First-principles data

Formula  Space group  Case  Method  Remark  Result
AuBaSF  Cmme  S vacancy  DD-RSH-CAM  -  transition level ε(0/+1) measured from the VBM 0.50 eV; transition level ε(0/+1) measured down from the CBM 2.64 eV; transition level ε(-2/0) measured from the VBM 2.48 eV; transition level ε(-2/0) measured down from the CBM 0.67 eV
non-crystalline O₀.₇₁₄₃Ta₀.₂₈₅₇  -  B atom occupying a Ta site, averaged over sites  DFT-HSE06  this method failed its lab check; a learned potential made the glass  transition level ε(-1/0) measured from the VBM 2.35 eV; transition level ε(-1/0) measured down from the CBM 2.53 eV; transition level ε(-2/0) measured from the VBM 1.78 eV; transition level ε(-2/0) measured down from the CBM 3.10 eV
Ba2LaBiO6  C2/m  Mn on Bi's site  r²SCAN with HSE06 band edges  further charges may be stable  transition level ε(+2/+3) measured from the VBM 0.48 eV; transition level ε(+2/+3) measured down from the CBM 3.02 eV; transition level ε(-1/0) measured from the VBM 1.23 eV; transition level ε(-1/0) measured down from the CBM 2.26 eV; transition level ε(-4/-1) measured from the VBM 3.12 eV
ordered Mg₀.₅Cd₀.₅Te₀.₅Se₀.₅  R3m  Te vacancy  r²SCAN+rVV10 with HSE06 band edges  -  transition level ε(0/+2) measured from the VBM 0.30 eV; transition level ε(0/+2) measured down from the CBM 1.53 eV
SbPO₄  P2₁/m  Sn atom occupying a Sb lattice site  r²SCAN+rVV10 with HSE06 band edges  -  transition level ε(0/+1) measured from the VBM 1.59 eV; transition level ε(0/+1) measured down from the CBM 3.87 eV; transition level ε(-1/0) measured from the VBM 1.97 eV; transition level ε(-1/0) measured down from the CBM 3.50 eV
Si₂CN₄  Aea2  Al atom occupying a C lattice site  r²SCAN with HSE06 band edges  -  transition level ε(0/+1) measured from the VBM 1.36 eV; transition level ε(0/+1) measured down from the CBM 4.41 eV; transition level ε(-1/0) measured from the VBM 2.35 eV; transition level ε(-1/0) measured down from the CBM 3.42 eV
α-Al₂O₃  -  Zn atom occupying an Al lattice site  DFT-r2SCAN  -  transition level ε(0/+1) measured from the VBM 0.24 eV; transition level ε(-1/0) measured from the VBM 0.76 eV
ordered Mg₀.₂₅Cd₀.₂₅Zn₀.₅Se  I4̄2m  Cd vacancy  r²SCAN+rVV10 with HSE06 band edges  further charges may be stable  transition level ε(-2/-1) measured from the VBM 1.27 eV; transition level ε(-2/-1) measured down from the CBM 1.16 eV
P₄ON₆  Pnnm  interstitial O  r²SCAN with HSE06 band edges  -  transition level ε(-2/0) measured from the VBM 2.10 eV; transition level ε(-2/0) measured down from the CBM 3.92 eV
Mg₂Ge₃O₈  C2/m  Li atom occupying a Mg lattice site  DD-RSH-CAM  further charges may be stable  transition level ε(-1/0) measured from the VBM 2.64 eV; transition level ε(-1/0) measured down from the CBM 4.57 eV
half-Heusler CoHfSb  -  H interstitial  r²SCAN with HSE06 band edges  -  transition level ε(-1/+1) measured from the VBM 1.20 eV; transition level ε(-1/+1) measured down from the CBM 0.28 eV
ordered AgAlTe₀.₅S₁.₅  C2  Te vacancy  DD-RSH-CAM  -  transition level ε(0/+2) measured from the VBM 1.48 eV; transition level ε(0/+2) measured down from the CBM 1.63 eV; transition level ε(-1/0) measured from the VBM 2.21 eV; transition level ε(-1/0) measured down from the CBM 0.90 eV; transition level ε(-2/-1) measured from the VBM 2.72 eV; transition level ε(-2/-1) measured down from the CBM 0.38 eV